Simulation summary

orthorhombic GeNb<sub>3</sub>C<sub>3</sub>Sn (space group #25) | r²SCAN | cell volume V: 134.4 Å³ | number of formula units Z: 1
cubic rhenium iron silicide ReFe<sub>2</sub>Si (space group #225) | SevenNet-0 (machine-learned potential) | cell volume V (Z = 4): 184.6 Å³
trigonal Cr<sub>2</sub>W<sub>2</sub>P<sub>3</sub>N (space group #156) | PBE | cell volume V: 101.3 Å³ | number of atoms in the cell: 8
Pd7Se2 (space group P21/c) | PBEsol | cell volume V: 275.9 Å³ | number of formula units Z: 2
Zr2OsCo (space group R-3m) | PET-OMat-S (machine-learned potential) (remark: not the ground state) | cell volume V (hexagonal axes): 205.7 Å³ | number of atoms in the cell: 12
cubic magnesium antimonide Mg<sub>3</sub>Sb<sub>2</sub> (space group #224) | PBEsol | cell volume V: 288.8 Å³ | number of formula units Z: 2 | volume per atom: 28.88 Å³
cubic gadolinium nickel oxide GdNi<sub>2</sub>O<sub>4</sub> (space group #227) | r2SCAN+U | cell volume V: 664.2 Å³ | number of formula units Z: 8 | volume per atom: 11.86 Å³
tetragonal tungsten cobalt nickel germanide WCoNi<sub>2</sub>Ge<sub>2</sub> (space group #99) | PET-OMat-S (machine-learned potential) | cell volume V: 79.57 Å³ | number of atoms in the cell: 6